First-principles data

| formula | symmetry | method | result |
|---|---|---|---|
| CaCoN3 | C2/m, #12 | DFT (r2SCAN) | shear elastic modulus 21.6 GPa; modulus of elasticity 57.9 GPa; negative ratio of transverse to axial strain 0.34; ρ_calc 3.18 g/cm³; bulk modulus under hydrostatic loading 55.1 GPa; elastic anisotropy index Aᵁ 3.6 |
| C8H14N4OS | P-1 | r2SCAN+rVV10 | shear elastic modulus 6.5 GPa; modulus of elasticity 16.5 GPa; negative ratio of transverse to axial strain 0.27; ρ_calc 1.42 g/cm³; bulk modulus under hydrostatic loading 11.5 GPa; elastic anisotropy index Aᵁ 0.87 |
| Cu4Mo5O17 | P-1, #2 | DFT (r2SCAN) | shear elastic modulus 33 GPa; modulus of elasticity 88 GPa |
| InGaAl2O6 | C2/c, #15 | DFT (r2SCAN) | shear elastic modulus 66 GPa; modulus of elasticity 168 GPa |
| Ba4RhCuZn2 | P-6m2, #187 | r2SCAN+rVV10 | shear elastic modulus 5.5 GPa; modulus of elasticity 15.1 GPa; negative ratio of transverse to axial strain 0.37; ρ_calc 4.82 g/cm³; bulk modulus under hydrostatic loading 17.5 GPa; elastic anisotropy index Aᵁ 3.0 |
| LaPtGaSi | Cmcm, #63 | DFT (r2SCAN) | shear elastic modulus 56.6 GPa; modulus of elasticity 145 GPa; negative ratio of transverse to axial strain 0.28; ρ_calc 8.73 g/cm³; bulk modulus under hydrostatic loading 109 GPa; elastic anisotropy index Aᵁ 0.13 |
| YPtCuGe2 | I-4m2, #119 | DFT (r2SCAN) | shear elastic modulus 44.9 GPa; modulus of elasticity 120 GPa; negative ratio of transverse to axial strain 0.34; ρ_calc 9.33 g/cm³; bulk modulus under hydrostatic loading 124 GPa; elastic anisotropy index Aᵁ 0.29 |
| BaAgP3O9 | P212121 | DFT (r2SCAN) | shear elastic modulus 17.9 GPa; modulus of elasticity 46.9 GPa; negative ratio of transverse to axial strain 0.31; ρ_calc 3.95 g/cm³; bulk modulus under hydrostatic loading 39.9 GPa; elastic anisotropy index Aᵁ 0.69 |
| arsenic telluride | P2_1/c, #14 | r2SCAN+rVV10 | shear elastic modulus 13 GPa; modulus of elasticity 31 GPa |
| Sc2SbBr2 | P-3m1, #164 | DFT (r2SCAN) | shear elastic modulus 12 GPa; modulus of elasticity 31 GPa |
| AgMgPO4 | P-1, #2 | DFT (r2SCAN) | shear elastic modulus 36.4 GPa; modulus of elasticity 92.7 GPa; negative ratio of transverse to axial strain 0.27; ρ_calc 4.64 g/cm³; bulk modulus under hydrostatic loading 48.3 GPa; elastic anisotropy index Aᵁ 2.8 |
| cubic perovskite BaNbO3 | - | DFT (r2SCAN) | shear elastic modulus 99 GPa; modulus of elasticity 253 GPa |
| Pt5B2 | C2/c, #15 | DFT (r2SCAN) | shear elastic modulus 34.0 GPa; modulus of elasticity 97.5 GPa; negative ratio of transverse to axial strain 0.43; ρ_calc 17.6 g/cm³; bulk modulus under hydrostatic loading 237 GPa; elastic anisotropy index Aᵁ 1.9 |
| WRe3Fe4P4 | Pmc21 | DFT (r2SCAN) | shear elastic modulus 172 GPa; modulus of elasticity 437 GPa |
| Y5Ir4Ge10 | P4/mbm, #127 | DFT (r2SCAN) | shear elastic modulus 60 GPa; modulus of elasticity 155 GPa |
| LaAgSi | P63mc | DFT (r2SCAN) | shear elastic modulus 45.1 GPa; modulus of elasticity 114 GPa; negative ratio of transverse to axial strain 0.26; ρ_calc 6.43 g/cm³; bulk modulus under hydrostatic loading 77.1 GPa; elastic anisotropy index Aᵁ 0.26 |